Hf5NbRu4 (space group No. 123)
functional: r²SCAN
wavelength (dip in reflectance): 430 nm
reflectance (dip in reflectance): 45 %